First-principles data

DFT-r2SCAN gives tetragonal ordered HfPdAuIn0.5Al0.5 in P-4m2 a ΔE_hull of 89 meV/atom, a cohesive energy Ec of 4.86 eV per atom, a total DOS at the Fermi energy of 0.41 per eV per atom, a bare linear specific-heat coefficient γb of 3.84 mJ/(mol K²), a density of 13.01 g/cm³ and an energy of formation including the spin-orbit interaction of -0.653 eV per atom.
DFT-r2SCAN predicts that tetragonal Ir3 Y1 Zr2 in P4/mmm has a ΔE_hull of 58 meV/atom, a cohesive energy Ec of 7.03 eV per atom, a total DOS at the Fermi energy of 0.75 per eV per atom, a bare linear specific-heat coefficient γb of 10.68 mJ/(mol K²), a density of 12.56 g/cm³ and an energy of formation including the spin-orbit interaction of -0.874 eV per atom.
DFT-r2SCAN gives monoclinic Co3 P2 Ti1 in C2/m a ΔE_hull of 87 meV/atom, a cohesive energy Ec of 4.98 eV per atom, a total DOS at the Fermi energy of 0.34 per eV per atom, a bare linear specific-heat coefficient γb of 4.86 mJ/(mol K²) and a density of 6.88 g/cm³.
DFT-r2SCAN gives monoclinic C2 Hg1 La2 in C2/c a ΔE_hull of 0.0 meV/atom, a cohesive energy Ec of 5.16 eV per atom, a total DOS at the Fermi energy of 0.34 per eV per atom, a bare linear specific-heat coefficient γb of 4.00 mJ/(mol K²), a density of 7.37 g/cm³ and an energy of formation including the spin-orbit interaction of -0.468 eV per atom.
DFT-r2SCAN gives Pd5PtAl2 in Pbam a ΔE_hull of 50 meV/atom, a cohesive energy Ec of 4.79 eV per atom, a total DOS at the Fermi energy of 0.75 per eV per atom, a bare linear specific-heat coefficient γb of 14.16 mJ/(mol K²), a density of 11.15 g/cm³ and an energy of formation including the spin-orbit interaction of -0.618 eV per atom.
DFT-r2SCAN predicts that C14 Laves phase DyTc2 has a ΔE_hull of 0.0 meV/atom, a total DOS at the Fermi energy of 1.12 per eV per atom, a bare linear specific-heat coefficient γb of 7.92 mJ/(mol K²) and a density of 10.9 g/cm³.
DFT-r2SCAN gives orthorhombic Co2 Mg2 Y7 in Imm2 a ΔE_hull of 81 meV/atom, a cohesive energy Ec of 3.80 eV per atom, a total DOS at the Fermi energy of 0.74 per eV per atom, a bare linear specific-heat coefficient γb of 19.1 mJ/(mol K²) and a density of 4.34 g/cm³.
DFT-r2SCAN predicts that orthorhombic Au1 Th1 in Cmcm has a ΔE_hull of 0.0 meV/atom, a total DOS at the Fermi energy of 0.82 per eV per atom, a bare linear specific-heat coefficient γb of 3.86 mJ/(mol K²), a density of 13.52 g/cm³ and an energy of formation including the spin-orbit interaction of -0.711 eV per atom.
DFT-r2SCAN predicts that RhPdCuZn in F-43m has a ΔE_hull of 72 meV/atom, a cohesive energy Ec of 3.98 eV per atom, a total DOS at the Fermi energy of 0.86 per eV per atom, a bare linear specific-heat coefficient γb of 8.08 mJ/(mol K²) and a density of 10.58 g/cm³.
DFT-r2SCAN predicts that hexagonal La1 Mg1 Ni1 in P-62m has a ΔE_hull of 12 meV/atom, a cohesive energy Ec of 3.65 eV per atom, a total DOS at the Fermi energy of 0.77 per eV per atom, a bare linear specific-heat coefficient γb of 5.43 mJ/(mol K²) and a density of 5.53 g/cm³.
DFT-r2SCAN predicts that monoclinic Au4 Mn2 Pt1 in C2/m has a ΔE_hull of 60 meV/atom, a cohesive energy Ec of 3.99 eV per atom, a total DOS at the Fermi energy of 0.31 per eV per atom, a bare linear specific-heat coefficient γb of 5.04 mJ/(mol K²), a density of 15.76 g/cm³ and an energy of formation including the spin-orbit interaction of -0.305 eV per atom.
DFT-r2SCAN gives orthorhombic Al1 Ca2 Ir2 in Immm a ΔE_hull of 0.0 meV/atom, a cohesive energy Ec of 5.08 eV per atom, a total DOS at the Fermi energy of 0.33 per eV per atom, a bare linear specific-heat coefficient γb of 3.90 mJ/(mol K²), a density of 8.00 g/cm³ and an energy of formation including the spin-orbit interaction of -0.663 eV per atom.
r²SCAN+rVV10 gives monoclinic La6 P5 S1 in C2/m a ΔE_hull of 0.0 meV/atom, a cohesive energy Ec of 5.82 eV per atom, a total DOS at the Fermi energy of 0.20 per eV per atom, a bare linear specific-heat coefficient γb of 5.6 mJ/(mol K²) and a density of 5.18 g/cm³.
DFT-r2SCAN gives Y2Pt in Pnma a ΔE_hull of 0.0 meV/atom, a cohesive energy Ec of 5.64 eV per atom, a total DOS at the Fermi energy of 0.93 per eV per atom, a bare linear specific-heat coefficient γb of 6.57 mJ/(mol K²), a density of 8.20 g/cm³ and an energy of formation including the spin-orbit interaction of -0.991 eV per atom.
DFT-r2SCAN gives monoclinic Fe1 Nb1 Ti3 in C2/m a ΔE_hull of 66 meV/atom, a cohesive energy Ec of 5.06 eV per atom, a total DOS at the Fermi energy of 1.04 per eV per atom, a bare linear specific-heat coefficient γb of 12.20 mJ/(mol K²) and a density of 6.18 g/cm³.
DFT-r2SCAN predicts that monoclinic Co2 La3 Ni4 in C2/m has a ΔE_hull of 80 meV/atom, a cohesive energy Ec of 4.56 eV per atom, a total DOS at the Fermi energy of 0.49 per eV per atom, a bare linear specific-heat coefficient γb of 10.44 mJ/(mol K²) and a density of 7.30 g/cm³.
r²SCAN+rVV10 predicts that La2GaBi4 in P-4m2 has a ΔE_hull of 37 meV/atom, a cohesive energy Ec of 3.84 eV per atom, a total DOS at the Fermi energy of 0.30 per eV per atom, a bare linear specific-heat coefficient γb of 4.90 mJ/(mol K²), a density of 9.08 g/cm³ and an energy of formation including the spin-orbit interaction of -0.725 eV per atom.
DFT-r2SCAN predicts that Np2Pt2In in P4/mbm has a ΔE_hull of 7 meV/atom, a cohesive energy Ec of 5.47 eV per atom, a total DOS at the Fermi energy of 0.69 per eV per atom, a bare linear specific-heat coefficient γb of 8.10 mJ/(mol K²), a density of 14.16 g/cm³ and an energy of formation including the spin-orbit interaction of -0.911 eV per atom.
DFT-r2SCAN predicts that Ba5Ga6 in P63/mcm has a ΔE_hull of 0.0 meV/atom, a cohesive energy Ec of 2.99 eV per atom, a total DOS at the Fermi energy of 0.08 per eV per atom, a bare linear specific-heat coefficient γb of 2.0 mJ/(mol K²) and a density of 4.83 g/cm³.
DFT-r2SCAN predicts that cubic Cu4 Pd1 U1 in F-43m has a ΔE_hull of 5 meV/atom, a cohesive energy Ec of 4.35 eV per atom, a total DOS at the Fermi energy of 0.58 per eV per atom, a bare linear specific-heat coefficient γb of 8.22 mJ/(mol K²), a density of 11.35 g/cm³ and an energy of formation including the spin-orbit interaction of -0.180 eV per atom.
DFT-r2SCAN gives Mg7Zr in Fm-3m a ΔE_hull of 53 meV/atom, a cohesive energy Ec of 2.16 eV per atom, a total DOS at the Fermi energy of 0.58 per eV per atom, a bare linear specific-heat coefficient γb of 10.88 mJ/(mol K²) and a density of 2.40 g/cm³.
DFT-r2SCAN predicts that orthorhombic Hf2 S1 Zr1 in Cmcm has a ΔE_hull of 94 meV/atom, a cohesive energy Ec of 6.18 eV per atom, a total DOS at the Fermi energy of 0.46 per eV per atom, a bare linear specific-heat coefficient γb of 4.36 mJ/(mol K²), a density of 10.49 g/cm³ and an energy of formation including the spin-orbit interaction of -0.835 eV per atom.
DFT-r2SCAN gives monoclinic Au2 Sn1 Zn8 in C2/m a ΔE_hull of 136 meV/atom, a cohesive energy Ec of 1.98 eV per atom, a total DOS at the Fermi energy of 0.33 per eV per atom, a bare linear specific-heat coefficient γb of 8.6 mJ/(mol K²), a density of 9.17 g/cm³ and an energy of formation including the spin-orbit interaction of 0.000 eV per atom.
DFT-r2SCAN gives orthorhombic Ge6 Nb2 V1 in C222 a ΔE_hull of 43 meV/atom, a cohesive energy Ec of 4.79 eV per atom, a total DOS at the Fermi energy of 0.37 per eV per atom, a bare linear specific-heat coefficient γb of 7.83 mJ/(mol K²) and a density of 7.92 g/cm³.
DFT-r2SCAN gives orthorhombic Co4 Ga9 Sc11 in Cmmm a ΔE_hull of 11 meV/atom, a cohesive energy Ec of 4.28 eV per atom, a total DOS at the Fermi energy of 0.48 per eV per atom, a bare linear specific-heat coefficient γb of 26.9 mJ/(mol K²) and a density of 5.42 g/cm³.
DFT-r2SCAN gives orthorhombic Cr5 Ir1 in Cmmm a ΔE_hull of 60 meV/atom, a cohesive energy Ec of 4.12 eV per atom, a total DOS at the Fermi energy of 0.62 per eV per atom, a bare linear specific-heat coefficient γb of 8.76 mJ/(mol K²), a density of 9.36 g/cm³ and an energy of formation including the spin-orbit interaction of -0.022 eV per atom.
DFT-r2SCAN predicts that tetragonal C4 Hf4 Nb1 in I4/m has a ΔE_hull of 70 meV/atom, a cohesive energy Ec of 7.83 eV per atom, a total DOS at the Fermi energy of 0.46 per eV per atom, a bare linear specific-heat coefficient γb of 9.72 mJ/(mol K²), a density of 11.64 g/cm³ and an energy of formation including the spin-orbit interaction of -0.907 eV per atom.
DFT-r2SCAN gives Sr5BiNi2O10 in I4/mmm a ΔE_hull of 49 meV/atom, a cohesive energy Ec of 4.92 eV per atom, a total DOS at the Fermi energy of 0.06 per eV per atom, a bare linear specific-heat coefficient γb of 2.7 mJ/(mol K²), a density of 6.23 g/cm³ and an energy of formation including the spin-orbit interaction of -2.177 eV per atom.
DFT-r2SCAN predicts that ScAgZnAl in F-43m has a ΔE_hull of 31 meV/atom, a cohesive energy Ec of 3.33 eV per atom, a total DOS at the Fermi energy of 0.29 per eV per atom, a bare linear specific-heat coefficient γb of 2.72 mJ/(mol K²) and a density of 6.02 g/cm³.
DFT-r2SCAN gives tetragonal Hf1 Ir2 Zn1 in P4/mmm a ΔE_hull of 28 meV/atom, a cohesive energy Ec of 6.29 eV per atom, a total DOS at the Fermi energy of 0.34 per eV per atom, a bare linear specific-heat coefficient γb of 3.20 mJ/(mol K²), a density of 16.89 g/cm³ and an energy of formation including the spin-orbit interaction of -0.766 eV per atom.
DFT-r2SCAN predicts that Sc2MgAl in Fm-3m has a ΔE_hull of 0.0 meV/atom, a cohesive energy Ec of 3.64 eV per atom, a total DOS at the Fermi energy of 0.61 per eV per atom, a bare linear specific-heat coefficient γb of 5.76 mJ/(mol K²) and a density of 2.82 g/cm³.
DFT-r2SCAN predicts that cubic Fe4 La1 Mg1 in F-43m has a ΔE_hull of 224 meV/atom, a cohesive energy Ec of 3.87 eV per atom, a total DOS at the Fermi energy of 0.55 per eV per atom, a bare linear specific-heat coefficient γb of 7.74 mJ/(mol K²) and a density of 6.58 g/cm³.